DFT results

When vacancy-ordered double perovskite RhCs2Cl6 is calculated with DFT-HSE06, the calculated smallest valence-to-conduction band separation at the same k-point is 1.59 eV. We ran DFT-HSE06 on MgSr3As6O18I2 in No. 146 and found that its calculated smallest valence-to-conduction band separation at the same k-point is 3.73 eV. We ran DFT-HSE06 on LaPb2NaS4 in No. 139 and found that its calculated smallest valence-to-conduction band separation at the same k-point is 1.37 eV, its calculated SOC-corrected band gap is 0.64 eV and its calculated smallest direct gap including spin–orbit coupling (SOC) is 0.64 eV. We ran DFT-HSE06 on NbSeSCl2 in P-1 and found that its calculated smallest valence-to-conduction band separation at the same k-point is 2.42 eV and its calculated SOC-corrected band gap is 2.27 eV. We ran DFT-HSE06 on RhBaRbH6 in No. 216 and found that its calculated smallest valence-to-conduction band separation at the same k-point is 4.24 eV, its calculated SOC-corrected band gap is 4.23 eV and its calculated smallest direct gap including spin–orbit coupling (SOC) is 4.24 eV. We ran DFT-HSE06 on P2Te2S9 in No. 9 and found that its calculated smallest valence-to-conduction band separation at the same k-point is 2.13 eV, its calculated SOC-corrected band gap is 1.96 eV and its calculated smallest direct gap including spin–orbit coupling (SOC) is 2.07 eV. When In2Mg2SeS4 in No. 164 is calculated with r²SCAN+rVV10, the calculated smallest valence-to-conduction band separation at the same k-point is 0.93 eV. We ran DFT-HSE06 on TlNaRb2P2 in No. 72 and found that its calculated smallest valence-to-conduction band separation at the same k-point is 1.37 eV, its calculated SOC-corrected band gap is 1.29 eV and its calculated smallest direct gap including spin–orbit coupling (SOC) is 1.36 eV.